formula  symmetry  system  theory  result
K₃Ca₂UO₆  C2/m  at a temperature of 300 K  r2SCAN+U  frequency below which heat is carried in 100 nm grains (50%) 75 cm-1; frequency below which heat is carried in 100 nm grains (90%) 375 cm-1
RhSn2  I4/mcm  at 300 K  r²SCAN  frequency below which heat is carried in 100 nm grains (50%) 67 cm-1; frequency below which heat is carried in 100 nm grains (90%) 135 cm-1
MgZn3S4  I-42m  at 600 K  r²SCAN  frequency below which heat is carried in 100 nm grains (50%) 59 cm-1; frequency below which heat is carried in 100 nm grains (90%) 122 cm-1
Al₂BiSb  I-42d  at a temperature of 600 K  r2SCAN+rVV10  frequency below which heat is carried in 100 nm grains (50%) 49 cm-1; frequency below which heat is carried in 100 nm grains (90%) 99 cm-1
chalcopyrite-type LiPN₂  -  at a temperature of 600 K  r²SCAN  frequency below which heat is carried in 100 nm grains (50%) 183 cm-1; frequency below which heat is carried in 100 nm grains (90%) 399 cm-1
Cr₂(PO₄)I  P2₁/c  at a temperature of 300 K  r2SCAN+U  frequency below which heat is carried in 100 nm grains (50%) 116 cm-1; frequency below which heat is carried in 100 nm grains (90%) 291 cm-1
Mg₂SnF₆  P-31m  at a temperature of 300 K  r²SCAN  frequency below which heat is carried in 100 nm grains (50%) 87 cm-1; frequency below which heat is carried in 100 nm grains (90%) 297 cm-1
Ca2NI  P63/mmc  at 300 K  r²SCAN  frequency below which heat is carried in 100 nm grains (50%) 86 cm-1; frequency below which heat is carried in 100 nm grains (90%) 216 cm-1
PtGeS₃  C2/m  at a temperature of 600 K  r2SCAN+rVV10  frequency below which heat is carried in 100 nm grains (50%) 77 cm-1; frequency below which heat is carried in 100 nm grains (90%) 156 cm-1
Bi12GeO20  I23  at 300 K  r²SCAN  frequency below which heat is carried in 100 nm grains (50%) 30 cm-1; frequency below which heat is carried in 100 nm grains (90%) 249 cm-1
SrScO(BO₃)  Pnma  at a temperature of 300 K  r²SCAN  frequency below which heat is carried in 100 nm grains (50%) 90 cm-1; frequency below which heat is carried in 100 nm grains (90%) 223 cm-1
Bi₂MgHfO₆  R3  at a temperature of 300 K  r²SCAN  frequency below which heat is carried in 100 nm grains (50%) 46 cm-1; frequency below which heat is carried in 100 nm grains (90%) 185 cm-1
Na2Mg2AsP  P4mm  at 300 K  r²SCAN  frequency below which heat is carried in 100 nm grains (50%) 75 cm-1; frequency below which heat is carried in 100 nm grains (90%) 282 cm-1
SrMgSe₂  R-3m  at a temperature of 300 K  r2SCAN+rVV10  frequency below which heat is carried in 100 nm grains (50%) 87 cm-1; frequency below which heat is carried in 100 nm grains (90%) 147 cm-1
Na₂Y₂O(BO₃)₂  P2₁/c  at a temperature of 300 K  r²SCAN  frequency below which heat is carried in 100 nm grains (90%) 246 cm-1
Ca2HoTaO6  P21/c  at 300 K  r²SCAN  frequency below which heat is carried in 100 nm grains (50%) 71 cm-1; frequency below which heat is carried in 100 nm grains (90%) 281 cm-1